Computed values

formula	symmetry	theory	result
trigonal Sn2S3Se	P3m1, no. 156	rev-vdW-DF2	unit cell volume 143.4 Å³; number of formula units Z 1
CaF2-type cobalt disilicide	-	OFR2	unit cell volume (12 atoms) 150.1 Å³
orthorhombic BaSrMgAs2	Cmc2_1, no. 36	r2SCAN+rVV10	unit cell volume (Z = 4) 602.8 Å³; volume per atom 30.14 Å³
orthorhombic Pd3Cu2Au7	Fmmm, no. 69	r2SCAN	unit cell volume 764.6 Å³; number of atoms in the cell 48
cubic La3Co4Si4	I-43m, no. 217	r2SCAN	unit cell volume (Z = 2) 390.7 Å³
monoclinic Be2Mg4TeSe2S3	Cm, no. 8	HSE06	unit cell volume 537.9 Å³; number of formula units Z 2
monoclinic WSnSi	Cm, no. 8	PET-OMAD-S (machine-learned potential)	unit cell volume 391.3 Å³; number of atoms in the cell 24
trigonal CsSc3Zr4N8	P3m1, no. 156	r2SCAN+rVV10	unit cell volume (Z = 1) 207.8 Å³
rhombohedral CdSnO3 (cadmium metastannate)	R-3c, no. 167	PBEsol	unit cell volume (hexagonal axes) 369.6 Å³; number of formula units Z 6
cubic Rb2LiGaF6	Fm-3m, no. 225	r2SCAN	unit cell volume (Z = 4) 540.4 Å³; volume per atom 13.51 Å³
orthorhombic Au14SnAs	Amm2, no. 38	r2SCAN	unit cell volume 575.7 Å³; number of atoms in the cell 32
rhombohedral Rh2PtNiAl4	R-3m, no. 166	HSEsol	unit cell volume (hexagonal axes) 309.3 Å³; number of formula units Z 3
tetragonal ZrSiSe (zirconium silicon selenide)	P4/nmm, no. 129	PBE+D3(BJ)	unit cell volume (6 atoms) 107.8 Å³
tetragonal Ba2Pt4ZnGa3	P-4m2, no. 115	r2SCAN	unit cell volume (10 atoms) 209.1 Å³; volume per atom 20.91 Å³
hexagonal Gd2Ni12As4P3	P-6, no. 174	PBE+U	unit cell volume 280.6 Å³; number of atoms in the cell 21; volume per atom 13.36 Å³
orthorhombic La6AgIn5	Cmmm, no. 65	r2SCAN	unit cell volume 736.3 Å³; number of formula units Z 2; volume per atom 30.68 Å³